Simulation summary

When Mg2Rh5GaP2 in P4/mbm is calculated with DFT-r2SCAN, the conventional cell volume is 287.6 Å³ and the number of formula units Z is 2.
When orthorhombic lithium oxide LiO₃ in Imm2, orthorhombic is calculated with r²SCAN+rVV10, the unit-cell volume is 75.60 Å³ and the number of atoms in the cell is 8.
When BaTa2O6 in Imma is calculated with DFT-r2SCAN, the unit cell volume (Z = 4) is 591.1 Å³ and the volume per atom is 16.42 Å³.
When orthorhombic TaW₃Cu₂ intermetallic in Cmmm, orthorhombic is calculated with EAM (force field) (remark: doubtful: it relaxed to a cell whose proportions differ from the given one's by over 8%), the unit cell volume is 184.5 Å³ and the number of formula units Z is 2.
We ran r²SCAN+D3(BJ)-ATM on tetragonal silver zinc tin sulfide Ag₂ZnSnS₄ in I4̄, tetragonal and found that its unit cell volume is 362.9 Å³ and its number of atoms in the cell is 16.
When B1 ZnO is calculated with DFT-PBEsol, the volume of the unit cell (Z = 4) is 77.62 Å³.
We ran PET-MAD-S 1.6 (machine-learned potential) on tetragonal Mg₃Y₄Ag intermetallic in P4/mmm, tetragonal and found that its volume of the unit cell is 213.3 Å³ and its number of atoms in the cell is 8.
When MoIn2SbO8 in Cmmm is calculated with DFT-HSE06 (remark: not the ground state), the volume of the unit cell (Z = 2) is 290.0 Å³.